When HfZrRuRh in No. 216 is calculated with DFT-r2SCAN, the average partial charge on hafnium by Bader partitioning is 1.55 e, the average partial charge on zirconium by Bader partitioning is 1.58 e, the average partial charge on ruthenium by Bader partitioning is -1.60 e and the average partial charge on rhodium by Bader partitioning is -1.54 e.
When Ba2SrLaO4 in No. 10 is calculated with DFT-r2SCAN, the average partial charge on barium by Bader partitioning is 1.26 e, the average partial charge on strontium by Bader partitioning is 1.50 e, the average partial charge on lanthanum by Bader partitioning is 1.92 e and the average partial charge on oxygen by Bader partitioning is -1.49 e.
When K3Tl(SeO4)2 in No. 164 is calculated with DFT-r2SCAN, the average partial charge on potassium by Bader partitioning is 0.89 e, the average partial charge on thallium by Bader partitioning is 0.85 e, the average partial charge on selenium by Bader partitioning is 2.93 e and the average partial charge on oxygen by Bader partitioning is -1.17 e.
When YCu2Zn4 in I4/mmm is calculated with DFT-r2SCAN, the average partial charge on yttrium by Bader partitioning is 1.61 e, the average partial charge on copper by Bader partitioning is -0.21 e and the average partial charge on zinc by Bader partitioning is -0.29 e.
We ran DFT-r2SCAN on BaCd(SO4)2 in C2/m and found that its average partial charge on barium by Bader partitioning is 1.73 e, its average partial charge on cadmium by Bader partitioning is 1.51 e, its average partial charge on sulfur by Bader partitioning is 4.08 e and its average partial charge on oxygen by Bader partitioning is -1.43 e.
When La2Ir in No. 164 is calculated with r2SCAN+rVV10, the average partial charge on lanthanum by Bader partitioning is 1.02 e and the average partial charge on iridium by Bader partitioning is -2.04 e.
We ran r2SCAN+rVV10 on Rb2ZnSnTe4 in No. 121 and found that its average partial charge on rubidium by Bader partitioning is 0.78 e, its average partial charge on zinc by Bader partitioning is 0.61 e, its average partial charge on tin by Bader partitioning is 0.82 e and its average partial charge on tellurium by Bader partitioning is -0.74 e.
We ran r2SCAN+rVV10 on K3OAt in Pm-3m and found that its average partial charge on potassium by Bader partitioning is 0.78 e, its average partial charge on oxygen by Bader partitioning is -1.53 e and its average partial charge on astatine by Bader partitioning is -0.80 e.
We ran DFT-r2SCAN on LaAuOS in No. 4 and found that its average partial charge on lanthanum by Bader partitioning is 2.07 e, its average partial charge on gold by Bader partitioning is 0.04 e, its average partial charge on oxygen by Bader partitioning is -1.36 e and its average partial charge on sulfur by Bader partitioning is -0.75 e.
When NaTl2Sc3F12 in No. 166 is calculated with DFT-r2SCAN, the average partial charge on sodium by Bader partitioning is 0.92 e, the average partial charge on thallium by Bader partitioning is 0.90 e, the average partial charge on scandium by Bader partitioning is 2.25 e and the average partial charge on fluorine by Bader partitioning is -0.79 e.
We ran r2SCAN+U on SrFe3(P2O7)2 in P21/c and found that its average partial charge on strontium by Bader partitioning is 1.72 e, its average partial charge on iron by Bader partitioning is 1.55 e, its average partial charge on phosphorus by Bader partitioning is 3.88 e and its average partial charge on oxygen by Bader partitioning is -1.56 e.
We ran r2SCAN+rVV10 on C7H5Br2NO in No. 19 and found that its average partial charge on carbon by Bader partitioning is 0.26 e, its average partial charge on hydrogen by Bader partitioning is 0.18 e, its average partial charge on oxygen by Bader partitioning is -1.26 e, its average partial charge on nitrogen by Bader partitioning is -1.35 e and its average partial charge on bromine by Bader partitioning is -0.04 e.
When Ag2ScF6 in No. 58 is calculated with DFT-r2SCAN, the average partial charge on silver by Bader partitioning is 1.08 e, the average partial charge on scandium by Bader partitioning is 2.25 e and the average partial charge on fluorine by Bader partitioning is -0.73 e.
We ran DFT-r2SCAN on BaMgF6 in No. 12 and found that its average partial charge on barium by Bader partitioning is 1.77 e, its average partial charge on magnesium by Bader partitioning is 1.79 e and its average partial charge on fluorine by Bader partitioning is -0.59 e.
We ran DFT-r2SCAN on SrZr3N4 in No. 194 and found that its average partial charge on strontium by Bader partitioning is 1.34 e, its average partial charge on zirconium by Bader partitioning is 2.11 e and its average partial charge on nitrogen by Bader partitioning is -1.92 e.
When Mg2Pt3Cu2 in No. 65 is calculated with DFT-r2SCAN, the average partial charge on magnesium by Bader partitioning is 1.61 e, the average partial charge on platinum by Bader partitioning is -1.19 e and the average partial charge on copper by Bader partitioning is 0.16 e.
We ran DFT-r2SCAN on Pd3PtZn6 in No. 11 and found that its average partial charge on palladium by Bader partitioning is -0.52 e, its average partial charge on platinum by Bader partitioning is -0.85 e and its average partial charge on zinc by Bader partitioning is 0.40 e.
When Na4MgSi2Se6 in No. 5 is calculated with DFT-r2SCAN, the average partial charge on sodium by Bader partitioning is 0.86 e, the average partial charge on magnesium by Bader partitioning is 1.68 e, the average partial charge on silicon by Bader partitioning is 1.69 e and the average partial charge on selenium by Bader partitioning is -1.42 e.
When Fe4O2(O3)(AsO4)3(O2)2 in No. 35 is calculated with r2SCAN+U, the average partial charge on iron by Bader partitioning is 1.94 e, the average partial charge on arsenic by Bader partitioning is 2.90 e and the average partial charge on oxygen by Bader partitioning is -0.78 e.
When Na3In3GeI8 in R-3m is calculated with r2SCAN+rVV10, the average partial charge on sodium by Bader partitioning is 0.86 e, the average partial charge on indium by Bader partitioning is 0.64 e, the average partial charge on germanium by Bader partitioning is 0.79 e and the average partial charge on iodine by Bader partitioning is -0.66 e.
We ran DFT-r2SCAN on Cr3Sn2Se6 in No. 12 and found that its average partial charge on chromium by Bader partitioning is 1.20 e, its average partial charge on tin by Bader partitioning is 0.98 e and its average partial charge on selenium by Bader partitioning is -0.93 e.
When K2CaCu2Cl6 in No. 12 is calculated with r2SCAN+rVV10, the average partial charge on potassium by Bader partitioning is 0.88 e, the average partial charge on calcium by Bader partitioning is 1.58 e, the average partial charge on copper by Bader partitioning is 0.60 e and the average partial charge on chlorine by Bader partitioning is -0.75 e.
We ran r2SCAN+rVV10 on C18H18N4O8S2Zn in No. 2 and found that its average partial charge on nitrogen by Bader partitioning is -1.29 e, its average partial charge on hydrogen by Bader partitioning is 0.34 e, its average partial charge on zinc by Bader partitioning is 1.39 e, its average partial charge on carbon by Bader partitioning is 0.40 e, its average partial charge on oxygen by Bader partitioning is -1.27 e and its average partial charge on sulfur by Bader partitioning is 0.31 e.
When YAg5 in F-43m is calculated with DFT-r2SCAN, the average partial charge on yttrium by Bader partitioning is 1.75 e and the average partial charge on silver by Bader partitioning is -0.35 e.